DFT results

Pd3Cu2O8 in Imm2 was studied in MACE-MPA-0 (machine-learned potential), where its unit cell volume (26 atoms) equals 314.9 Å³ and its volume per atom equals 12.11 Å³.
SrCu2Sb2 in I4/mmm was studied in DFT-r2SCAN, where its unit cell volume equals 230.3 Å³ and its number of atoms in the cell equals 10.
FeVTa4 in C2/m was studied in DFT-r2SCAN (remark: doubtful), where its unit cell volume (12 atoms) equals 192.1 Å³ and its volume per atom equals 16.01 Å³.
Zr4AuGe in P4/mcc was studied in DFT-r2SCAN, where its unit cell volume equals 248.0 Å³ and its number of atoms in the cell equals 12.